DFT results

[GGA-PBEsol] Sr2Al2Si2PN5 in P1: lowest optical phonon at the zone centre (negative if imaginary) = 95.15 cm⁻¹, mean electronic relative permittivity = 5.911, long-wavelength refractive index (mean over directions) = 2.431
[r²SCAN] Rb2FeBr4 in I4/mmm (remark: not the ground state): lowest optical phonon at the zone centre (negative if imaginary) = 44.95 cm⁻¹